Simulation summary

formula	space group	functional	remark	result
Sr3Mg2Sb4	No. 12	r2SCAN+rVV10	-	R(450 nm) 40 %; R(550 nm) 36 %; R(633 nm) 33 %; R(650 nm) 33 %
Y6WO12	R-3	r2SCAN	-	LTC in the direction of easiest heat flow at room temperature from the phonon Boltzmann equation at the r2SCAN level 5.41 W/(m·K)
Pm-3m Sc3InN (110) on a Pnma LaYO3 (001) substrate	-	r2SCAN+rVV10 with HSE06 band edges	this method failed a lab check: a barrier's change between two metals on one substrate	Schottky barrier to the conduction band 1.22 eV; Schottky barrier to the valence band 5.14 eV
chalcopyrite BeGeN2	-	TASK	-	calculated direct–fundamental bandgap difference (TASK) 0.06 eV